* Rh8 Sr1 Y3 (R3m, no. 160): r2SCAN meta-GGA hyperbolic bandwidth 0.00 eV, mean ε2 over 800–2500 nm (interband only, no Drude term) 56
* Ca2 In5 Zn3 (Ibam, no. 72): r2SCAN meta-GGA resistivity–mean free path product along the worst axis 32.9 ×10⁻¹⁶ Ω m²
* Ba1 O9 Ti4 (Pmmn, no. 59), temperature: 300: GGA-PBEsol largest principal value of the PBEsol BTE lattice thermal conductivity tensor at 300 K 2.85 W/m·K, directionally averaged isotopically pure lattice thermal conductivity κ_lat at 300 K from the Boltzmann transport equation with the PBEsol functional 1.91 W/m·K, 4ph share of the total scattering rate of heat-carrying phonons in a PBEsol phonon BTE calculation at 300 K 12.4 %, phonon mean free path at 50% cumulative lattice thermal conductivity at 300 K (BTE, PBEsol) 1.3 nm, PBEsol lattice thermal conductivity κ_a at T = 300 K from the Peierls–Boltzmann equation 2.85 W/m·K, PBEsol phonon thermal conductivity in the b direction at 300 K from Boltzmann transport theory 1.27 W/m·K [measured: thermal conductivity 0.02 W/(cm K) (ceramic, 298 K)]
* I2 O6 Zn1 (P21, no. 4): r2SCAN meta-GGA Zn-site V_zz 1.92 ×10²¹ V/m², electric field gradient asymmetry η at the zinc nucleus 0.75, magnitude of the Zn quadrupole coupling constant 5.66 MHz, max. NQR freq. (Zn) 1.56 MHz
* Y4GeTe4 (C2/m), at 600 K: r²SCAN+rVV10 phononic part of the thermal conductivity for heat flow along the crystallographic a axis 1.7 W/m·K, κ_L along b 3.0 W/m·K, κ_L,c 1.9 W/m·K
* monoclinic CaGe2O5, point defect As_Ge (6-fold site), 1 of 8 replaced: PBEsol+D3 (remark: doubtful: it includes the strain energy of another functional's geometry) substitution energy 2.71 eV
* Ta1 Zn7 (Fm-3m, no. 225): HSEsol calculated band gap E_g 0.00 eV
* Ge5 Rh3 Tm2 (001) surface (C2/c, no. 15): r2SCAN meta-GGA electron work function 4.32 eV